Calculated properties

4H-SiC in P6_3mc, #186, fluorine-vacancy pair (F_i–V_Si)
functional: DFT-HSE06
remark: v_Si–F_i can rearrange into a lower defect
net spin moment (charge -2): 1 μB
net spin moment (charge -3): 0 μB

hafnium oxide HfO2 in Pca2_1, #29, vacancy-fluorine pair (V_Hf–F_O)
functional: DFT-HSE06
remark: the host may rearrange around F_O–v_Hf(0); F_O–v_Hf can rearrange into a lower defect
net spin moment (charge 0): 1 μB

zinc-blende GaAs in F-43m, B on Ga's site next to Ga on As's site
functional: DFT-HSE06
remark: B_Ga–Ga_As(-2) can rearrange into a lower defect; B_Ga–Ga_As can rearrange into a lower defect
net spin moment (charge -2): 0 μB

2H-WSe2 in P6_3/mmc, #194, nitrogen-molybdenum pair (N_Se–Mo_W)
functional: DFT-HSE06
net spin moment (charge 0): 1 μB
net spin moment (charge -1): 0 μB

alpha-quartz GeO2, silicon-fluorine pair (Si_Ge–F_O)
functional: DFT-HSE06
net spin moment (charge +1): 0 μB

α-quartz SiO2 in P3221, O vacancy
functional: DFT-HSE06
net spin moment (charge +2): 0 μB
net spin moment (charge 0): 0 μB
net spin moment (charge -1): 1 μB

hexagonal GaN, boron-arsenic pair (B_Ga–As_N)
functional: DFT-HSE06
net spin moment (charge +2): 0 μB
net spin moment (charge +1): 1 μB
net spin moment (charge 0): 0 μB

monoclinic ZrO2, fluorine-carbon pair (F_i–C_O)
functional: DFT-HSE06
remark: C_O–F_i(-1) can rearrange into a lower defect; the host may rearrange around C_O–F_i(-1); C_O–F_i can rearrange into a lower defect
net spin moment (charge -1): 0 μB

Si-I, antimony-germanium pair (Sb_Si–Ge_Si)
functional: DFT-HSE06
net spin moment (charge +1): 0 μB

cubic CdTe, gallium-silver pair (Ga_Cd–Ag_Cd)
functional: DFT-HSE06
net spin moment (charge 0): 0 μB

corundum (Al2O3), zinc-nitrogen pair (Zn_Al–N_O)
functional: DFT-HSE06
remark: the host may rearrange around N_O–Zn_Al(+3)
net spin moment (charge +3): 1 μB

cubic In2O3, hydrogen-hafnium pair (H_i–Hf_In)
functional: DFT-HSE06
net spin moment (charge +2): 0 μB